formula; space group; case; theory; result
Ni4CoH; R-3m; -; r²SCAN; ΔE_f 0.0 eV per atom
MnWTa4; P4/mmm; -; r²SCAN; average volume per atom 16 Å³ per atom
AlMn3Ta2; P4/mmm; (110) in-plane biaxial strain of -1.2%; optB86b-vdW; "near-Fermi-level density of states (DOS, window half-width ≈ 0.2 eV) 0.906 states/eV per atom; spin polarization near E_F -73.33 %; largest local magnetic moment (spin contribution) 0.850 μB; energy relative to the unstrained structure 4.637 meV per atom; average in-plane stress (σ_xx + σ_yy)/2 (tensile > 0) -4.741 GPa"
M'-TaLuO4; P2/c; -; r²SCAN; ΔE_f -3.5 eV per atom